Crystal & Space group & Functional & Result \\
\hline
ordered Ge0.5Si0.5O2 & F-43m, no. 216 & revPBE & unit cell volume (24 atoms) 477.0 Å³; volume per atom 19.87 Å³ \\
Rb2MgHgF6 & Fm-3m, no. 225 & r2SCAN meta-GGA & unit cell volume (40 atoms) 627.9 Å³ \\
Cd3PbS4 & Pm-3m & r2SCAN meta-GGA & unit cell volume 174.9 Å³; number of formula units Z 1 \\
Bi2Hg3S2Cl8 & C2/m, no. 12 & revPBE+D3 & unit cell volume (30 atoms) 795.3 Å³ \\
RbLiGeF6 & P312, no. 149 & r2SCAN meta-GGA & unit cell volume 137.6 Å³; number of atoms in the cell 9 \\
Zr12Ir2Te3Se & P-6, no. 174 & r2SCAN meta-GGA & unit cell volume (18 atoms) 384.7 Å³ \\
Cd5SSeTe3 & R3m, no. 160 & PET-MAD-S 1.6 (machine-learned potential) & unit cell volume (hexagonal axes) 955.0 Å³; number of atoms in the cell 30 \\
Cu3Fe3Se8 & R-3m & r2SCAN meta-GGA & unit cell volume (hexagonal axes) 815.6 Å³; number of atoms in the cell 42 \\
L12 Ni3Ge & - & DFT-LDA & unit cell volume (4 atoms) 42.80 Å³ \\
chalcopyrite AgAlS2 & I-42d, no. 122 & HSE06 hybrid DFT & unit cell volume (16 atoms) 341.7 Å³; volume per atom 21.35 Å³ \\
Fe4RhPd3 & P4/mmm, no. 123 & DFT (PBEsol) & unit cell volume (Z = 1) 104.5 Å³ \\
CdHgZn2Se4 & Cm, no. 8 & DFT (PBEsol) & unit cell volume (16 atoms) 404.4 Å³ \\